crystal	symmetry	functional	remark	result
Hf3Ti2In	Cmmm, no. 65	r²SCAN	-	elastic constant (C11) 136 GPa; elastic constant (C12) 68.2 GPa; elastic constant (C13) 108 GPa; elastic constant (C22) 145 GPa; elastic constant (C23) 90.1 GPa; elastic constant (C33) 131 GPa
SrLa3Te4	Cmmm	r2SCAN+rVV10	-	elastic constant (C44) 14.2 GPa; elastic constant (C55) 63.9 GPa; elastic constant (C66) 14.3 GPa
Y4HfZn5	P4/mmm, no. 123	r²SCAN	-	elastic constant (C11) 106 GPa; elastic constant (C12) 56.8 GPa; elastic constant (C13) 56.9 GPa; elastic constant (C33) 112 GPa; elastic constant (C44) 56.2 GPa; elastic constant (C66) 55.1 GPa
Ba2RhGa3	P63/mmc	r²SCAN	-	elastic constant (C11) 53.9 GPa; elastic constant (C12) 21.9 GPa; elastic constant (C13) 37.7 GPa; elastic constant (C33) 130 GPa; elastic constant (C44) 33.2 GPa
YFe2B2	P-1, no. 2	r²SCAN	-	elastic constant (C24) 9.3 GPa; elastic constant (C25) 6.4 GPa; elastic constant (C26) -19.3 GPa; elastic constant (C34) 19.8 GPa; elastic constant (C35) -8.7 GPa; elastic constant (C36) 13.0 GPa
Sr2GdCu2GaO7	Ima2	r²SCAN	-	elastic constant (C44) 68.3 GPa; elastic constant (C55) 51.0 GPa; elastic constant (C66) 54.7 GPa
Y6PtP2S3	C2/m, no. 12	r²SCAN	-	elastic constant (C46) -9.1 GPa
Na2UTe2O10	C2/m	r²SCAN	-	elastic constant (C44) 60.3 GPa; elastic constant (C55) 23.0 GPa; elastic constant (C66) 13.2 GPa; elastic constant (C15) -6.1 GPa; elastic constant (C25) -4.1 GPa; elastic constant (C35) -13.5 GPa
Li2CaHfF8	I-4, no. 82	r²SCAN	-	elastic constant (C11) 128 GPa; elastic constant (C12) 53.1 GPa; elastic constant (C13) 59.6 GPa; elastic constant (C33) 153 GPa; elastic constant (C44) 37.4 GPa; elastic constant (C66) 21.7 GPa
C7H11N3O5	P2_1, no. 4	r2SCAN+rVV10	-	elastic constant (C46) -0.1 GPa
UAsTe	P4/nmm	r2SCAN+rVV10	-	elastic constant (C11) 127 GPa; elastic constant (C12) 54.2 GPa; elastic constant (C13) 52.0 GPa; elastic constant (C33) 101 GPa; elastic constant (C44) 45.4 GPa; elastic constant (C66) 65.0 GPa
WIrPt	Imm2, no. 44	r²SCAN	-	elastic constant (C11) 620 GPa; elastic constant (C12) 263 GPa; elastic constant (C13) 130 GPa; elastic constant (C22) 516 GPa; elastic constant (C23) 273 GPa; elastic constant (C33) 538 GPa
Ti5CrGa2	P-4m2	r²SCAN	-	elastic constant (C11) 209 GPa; elastic constant (C12) 74.8 GPa; elastic constant (C13) 59.4 GPa; elastic constant (C33) 230 GPa; elastic constant (C44) 60.1 GPa; elastic constant (C66) 59.7 GPa
BaSrMnSe3	Cmcm, no. 63	r2SCAN+rVV10	elastically unstable	elastic constant (C44) -11.5 GPa; elastic constant (C55) 25.9 GPa; elastic constant (C66) 31.5 GPa
RhNbO4	Cmmm	r²SCAN	-	elastic constant (C44) 65.6 GPa; elastic constant (C55) 133 GPa; elastic constant (C66) 8.7 GPa
Sc5SbTe4	I4/m	r2SCAN+rVV10	-	elastic constant (C11) 145 GPa; elastic constant (C12) 40.4 GPa; elastic constant (C13) 21.8 GPa; elastic constant (C33) 168 GPa; elastic constant (C44) 21.1 GPa; elastic constant (C66) 37.4 GPa
Ti6CoS2	P-62m, no. 189	r²SCAN	-	elastic constant (C11) 276 GPa; elastic constant (C12) 102 GPa; elastic constant (C13) 101 GPa; elastic constant (C33) 259 GPa; elastic constant (C44) 99.5 GPa
CaMg4	Immm	r²SCAN	-	elastic constant (C44) 25.1 GPa; elastic constant (C55) 18.6 GPa; elastic constant (C66) 17.3 GPa
Sr3Fe2(SeO3)6	R-3c, no. 167	r2SCAN+U	-	elastic constant (C11) 107 GPa; elastic constant (C12) 41.7 GPa; elastic constant (C13) 38.6 GPa; elastic constant (C33) 56.2 GPa; elastic constant (C44) 33.0 GPa; elastic constant (C14) 9.0 GPa
SrBiTaO6	P-31c	r²SCAN	-	elastic constant (C11) 202 GPa; elastic constant (C12) 110 GPa; elastic constant (C13) 50.5 GPa; elastic constant (C33) 86.9 GPa; elastic constant (C44) 36.1 GPa; elastic constant (C15) 13.8 GPa
Ca2Pd6As	C2/m, no. 12	r²SCAN	-	elastic constant (C44) 20.3 GPa; elastic constant (C55) 39.7 GPa; elastic constant (C66) 37.1 GPa; elastic constant (C15) 3.0 GPa; elastic constant (C25) -0.9 GPa; elastic constant (C35) 5.4 GPa
CaIn2As2	R-3m, no. 166	r2SCAN+rVV10	-	elastic constant (C11) 109 GPa; elastic constant (C12) 26.9 GPa; elastic constant (C13) 31.2 GPa; elastic constant (C33) 100 GPa; elastic constant (C44) 30.8 GPa; elastic constant (C14) 11.0 GPa
Nb2MoO6	C2/m, no. 12	r2SCAN+U	-	elastic constant (C46) 17.9 GPa
V2WCr3	Cmmm, no. 65	r²SCAN	-	elastic constant (C44) 56.4 GPa; elastic constant (C55) 54.7 GPa; elastic constant (C66) 120 GPa